compound, symmetry, theory, electronic density of states at the Fermi level N(E_F) [per eV per atom]
La2Pd3AuSn2, No. 156, r²SCAN, 0.56
Ni6GaAl2, No. 164, r²SCAN, 0.63
La4Cd3Tl, No. 166, r²SCAN, 0.94
Ni4CuSb, C2/m, r²SCAN, 0.63
TiAu4, Immm, r²SCAN, 0.44
La6Ag3N2, No. 139, r²SCAN, 0.98
Cr2Fe3Rh4, No. 12, r²SCAN, 0.79
VZnSn4, No. 124, r²SCAN, 0.52